Computed values

With r2SCAN+rVV10 shifted to the HSE06 gap, we obtain for TmDy₃Na₄Se₈ (#166) (remark: 4f levels left out) a calculated onset above band gap of 0.96 eV, an onset of direct absorption at 10 per μm of 3.66 eV, a direct absorption at 589 nm of 0.00 per μm and an efficiency of an ideal solar cell 0.5 μm thick by direct absorption of 0.9 %.
Calculations on scandium(III) telluride (Immm, #71) with r2SCAN+rVV10 shifted to the HSE06 gap yield a calculated onset above band gap of 0.80 eV, an onset of direct absorption at 10 per μm of 1.84 eV, a direct absorption at 589 nm of 15 per μm and an efficiency of an ideal solar cell 0.5 μm thick by direct absorption of 9.1 %.
With r2SCAN+rVV10 shifted to the HSE06 gap, we obtain for Hg2AsBr (Pmma) a calculated onset above band gap of 0.19 eV, an onset of direct absorption at 10 per μm of 2.06 eV and an efficiency of an ideal solar cell 0.5 μm thick by direct absorption of 26.6 %.
With r2SCAN+U shifted to the HSE06 gap, we obtain for InU$_{3}$O$_{10}$ (P-1, #2) a calculated onset above band gap of 0.02 eV, an onset of direct absorption at 10 per μm of 4.22 eV, a direct absorption at 589 nm of 0.00 per μm and an efficiency of an ideal solar cell 0.5 μm thick by direct absorption of 2.0 %.
Calculations on ordered Rb$_{1.5}$K$_{0.5}$AgP (Pm, #6) with r2SCAN+rVV10 shifted to the HSE06 gap yield a calculated onset above band gap of 0.33 eV, an onset of direct absorption at 10 per μm of 2.47 eV, a direct absorption at 589 nm of 0.49 per μm and an efficiency of an ideal solar cell 0.5 μm thick by direct absorption of 19.0 %.
Calculations on Ir(HF$_{2}$)F$_{4}$ (C2/m, #12) with r2SCAN+rVV10 shifted to the HSE06 gap yield a calculated onset above band gap of 0.06 eV, an onset of direct absorption at 10 per μm of 2.99 eV, a direct absorption at 589 nm of 0.15 per μm and an efficiency of an ideal solar cell 0.5 μm thick by direct absorption of 10.5 %.
With r2SCAN shifted to the HSE06 gap, we obtain for LiY$_{2}$IrO$_{6}$ (P2$_{1}$/c, #14) a calculated onset above band gap of 0.08 eV, an onset of direct absorption at 10 per μm of 1.68 eV, a direct absorption at 589 nm of 16 per μm and an efficiency of an ideal solar cell 0.5 μm thick by direct absorption of 27.0 %.
With r2SCAN shifted to the HSE06 gap, we obtain for Ti$_{2}$NiRuSb$_{2}$ (I-42d, #122) a calculated onset above band gap of 0.48 eV, an onset of direct absorption at 10 per μm of 1.75 eV, a direct absorption at 589 nm of 40 per μm and an efficiency of an ideal solar cell 0.5 μm thick by direct absorption of 17.7 %.